* IrPS (P213): r2SCAN+D3(BJ) lowest ω_opt(Γ) (< 0 if imaginary) 141.4 cm^-1, direction-averaged optical dielectric constant 12.93, directionally averaged long-wavelength refractive index 3.596, birefringence n_∥ − n_⊥ relative to the optic axis 0.000
* C3H4AgN3 (Pna21, No. 33): r2SCAN+rVV10 energy above hull (E_hull) 216 meV/atom, cohesive energy per atom 4.53 eV per atom, volumetric mass density 2.94 g/cm^3
* HfLa2O5 (C2/c, No. 15), electron carriers: HSE06+SOC absolute Seebeck coefficient S(T = 300 K) at doping level N = 1e+18 cm⁻³ -461 μV/K, absolute Seebeck coefficient S(T = 300 K) at doping level N = 1e+19 cm⁻³ -267 μV/K, absolute Seebeck coefficient S(T = 300 K) at doping level N = 1e+20 cm⁻³ -102 μV/K, absolute Seebeck coefficient S(T = 300 K) at doping level N = 1e+21 cm⁻³ -20 μV/K
* InK3I4 (I4/mmm, No. 139), +1% uniaxial strain along [100]: DFT (PBEsol) lowest ω_opt(Γ) (< 0 if imaginary) 16.29 cm^-1, direction-averaged optical dielectric constant 3.982, directionally averaged long-wavelength refractive index 1.995
* InGaPAs (Pmm2, No. 25): hybrid DFT (HSE06) lattice parameter along the a axis 4.067 angstrom, lattice parameter b 4.092 angstrom, c-axis length 5.820 angstrom, volumetric mass density 4.979 g/cm^3, mean NN distance 2.460 angstrom
* RhAsTe (P213, No. 198), electron carriers: HSE06+SOC peak thermoelectric power factor per relaxation time at 300 K for a thermopower magnitude of 100 μV/K or more 23 ×10¹⁰ W/(m K² s)
* Ba4CaF10 (I4/m): hybrid DFT (HSE06) lattice parameter along the a axis 9.578 angstrom, c-axis length 6.074 angstrom, volumetric mass density 4.645 g/cm^3, mean NN distance 2.540 angstrom, shortest interatomic distance d_min 2.465 angstrom
* SnPuNa2Te4 (P2/m, No. 10): r2SCAN+rVV10 magnetic polarization J 0.005 T, spin polarisation at the Fermi level -10 %
* NbCrBa2O6 (Fm-3m, No. 225): BLYP (remark: not the ground state) calculated electronic band gap 0.72 eV
* Au4In (C2/m): DFT (r2SCAN) elastic tensor component C11 150 GPa, elastic tensor component C12 126 GPa, elastic tensor component C13 122 GPa, elastic tensor component C22 149 GPa, elastic tensor component C23 126 GPa, elastic tensor component C33 146 GPa
* VFrBr3 (P63/mmc, No. 194): hybrid DFT (HSE06) max abs(m) in V atomic spheres 2.55 μ_B
* Ir2MgO6 (100) (P42/mnm, No. 136), top layer 3 O, then MgIr2: DFT (r2SCAN) isotropic surface stress f (tensile positive) 1.3 N/m
* pyrochlore La2Sn2O7(100) on top of hexagonal GaN(11-20): r2SCAN+rVV10 with HSE06 band edges valence band discontinuity ΔE_v (positive if higher in La2Sn2O7) -1.00 eV, conduction band discontinuity ΔE_c (positive if higher in La2Sn2O7) 0.24 eV
* LaTiSbO6 (P312): G0W0 from r2SCAN (with r2SCAN's spin-orbit coupling added) calculated offset of the smallest direct gap above the band gap in G0W0 with SOC 0.15 eV
* zinc-blende ZnSe (F-43m): r2SCAN+rVV10 volumetric mass density 5.33 g/cm^3, formation energy with respect to competing phases -494 meV/atom, cohesive energy per atom 3.01 eV per atom [experimental value: density = 5.27 g/cm³ (300 K), cohesive energy = 124.5 kcal/mol]
* Be2Cd2MgTe5 (I-4m2, No. 119): DFT (r2SCAN) lowest ω_opt(Γ) (< 0 if imaginary) 31.44 cm^-1
* amorphous Si57Mg43 oxynitride with 33% N: a learned potential specific mass 2.761 g/cm^3, number density of atoms 82.823 atoms/nm³, average cation CN 4.337
* PdK2CsF5 (P4/mbm, No. 127): G0W0 from r2SCAN calculated E_g,dir − E_g (G0W0, no excitonic effects) 0.00 eV
* TiFr3F6 (Immm, No. 71): r2SCAN+U Ti-site μ_spin magnitude (incl. SOC) 0.72 μ_B, net spin moment with SOC 1.00 μB per formula unit
* Ru4Ce3Ge13 (P42mc, No. 105): DFT (r2SCAN) average QTAIM charge of Ce 1.50 e, average QTAIM charge of Ru -0.67 e, average QTAIM charge of Ge -0.14 e
* Al2Sr2SiO7 (P21, No. 4): DFT (r2SCAN) (remark: signs depend on the cell's orientation) second harmonic generation (SHG) coefficient d22 -0.28 pm/V, second harmonic generation (SHG) coefficient d14 0.16 pm/V, second harmonic generation (SHG) coefficient d16 -0.14 pm/V, second harmonic generation (SHG) coefficient d23 0.11 pm/V
* ReO3-type ScF3, Cu_i, in the growth that favours it most: r2SCAN with HSE06 band edges E_form (E_F at midgap) 1.33 eV
* SnAuPd3 (Cmcm, No. 63): DFT (r2SCAN) C_abs/V of a small sphere in water (400–700 nm) 21 μm²/μm³, C_abs/V of a small sphere in water (700–1350 nm) 5.1 μm²/μm³
* Bi2Rh2Y (Pmmn, No. 59): DFT (r2SCAN) ħω_p (intraband, unscreened) 3.70 eV, lowest unscreened intraband plasma energy over electric-field directions 2.33 eV, lowest plasmon energy 13.64 eV, opaque-surface solar absorptance α_sol 45 %, T_vis of a 10 nm film 25 %, spectral width of the hyperbolic regime 0.00 eV